Calculated properties

Q: What does GGA-PBEsol give for Ga3Al2P2Sb3 (I-4m2) (+1.5% shear strain between [110] and [001])?
A: The strain energy is 0.776 meV per atom and the stress in shear is 0.658 GPa.

Task: estimate the MEAM (force field) result for rock salt aluminum nitride (+0.8% uniaxial strain along [111]).
Answer: strain energy 1.036 meV per atom and uniaxial tensile stress (negative in compression) 4.834 GPa

Task: estimate the PET-MAD-S 1.6 (machine-learned potential) result for HgInPTe (R3m) (+3% biaxial strain in the (10-10) plane).
Answer: strain energy 15.62 meV per atom and ⟨σ_∥⟩ (tension positive) 2.683 GPa

Task: estimate the r²SCAN result for Rb4ClBr3 (Pm-3m) (+2.4% uniaxial strain along [110]).
Answer: strain energy 0.986 meV per atom and uniaxial tensile stress (negative in compression) 0.330 GPa

Q: What does r²SCAN give for B3N2P (I-4m2) (-0.75% biaxial strain in the (110) plane)?
A: The strain energy is 1.959 meV per atom and the ⟨σ_∥⟩ (tension positive) is -5.097 GPa.

Task: estimate the GGA-PBEsol result for post-perovskite magnesium metagermanate (+1% biaxial strain in the (001) plane).
Answer: strain energy 2.204 meV per atom and ⟨σ_∥⟩ (tension positive) 4.046 GPa

Task: estimate the PET-MAD-S 1.6 (machine-learned potential) result for tellurium dioxide (TeO2) (Fdd2) (+3% biaxial strain in the (001) plane).
Answer: strain energy 9.871 meV per atom and ⟨σ_∥⟩ (tension positive) 3.232 GPa

Task: estimate the GFN1-xTB (tight binding) result for InGa6P5As2 (R3m) (-2.25% uniaxial strain along [11-20]).
Answer: strain energy 3.497 meV per atom and uniaxial tensile stress (negative in compression) -2.200 GPa

Task: estimate the DFT-LDA result for InGaMgO4 (R3m) (+0.8% biaxial strain in the (0001) plane).
Answer: strain energy 1.302 meV per atom and ⟨σ_∥⟩ (tension positive) 2.280 GPa

Task: estimate the MACE-MPA-0 (machine-learned potential) result for Ni6SiGe (R-3m) (+0.5% uniaxial strain along [0001]).
Answer: strain energy 0.246 meV per atom and uniaxial tensile stress (negative in compression) 1.419 GPa

Q: What does MS2 give for barium strontium rhodium hydride (BaSrRhH5) (Imm2) (-2.4% uniaxial strain along [100])?
A: The strain energy is 1.665 meV per atom and the uniaxial tensile stress (negative in compression) is -1.274 GPa.

Q: What does DFT-LDA give for KNbO3 (P4mm) (+1.8% shear strain between [110] and [001])?
A: The strain energy is 1.004 meV per atom and the stress in shear is 1.608 GPa.

Task: estimate the r²SCAN+SOC result for the Zr-Sc-Ru-Pd compound Zr3Sc3Ru2Pd4 (I4/mmm) (+1.6% biaxial strain in the (110) plane) (remark: doubtful).
Answer: strain energy 7.049 meV per atom

Q: What does PET-OMAD-S (machine-learned potential) give for lithium thallium aluminum selenide (Li2TlAlSe4) (I-4) (-3% biaxial strain in the (001) plane)?
A: The strain energy is 5.237 meV per atom and the ⟨σ_∥⟩ (tension positive) is -1.185 GPa.

Task: estimate the GGA-PBEsol result for Mg2SnS4 (I-42m) (+3.6% biaxial strain in the (100) plane, other dimensions held).
Answer: strain energy 11.65 meV per atom and ⟨σ_∥⟩ (tension positive) 2.030 GPa

Q: What does PET-OMat-S (machine-learned potential) give for cadmium telluride (CdTe) (P42/mnm) (+1.12% shear strain between [001] and [110])?
A: The strain energy is 0.129 meV per atom and the stress in shear is 0.100 GPa.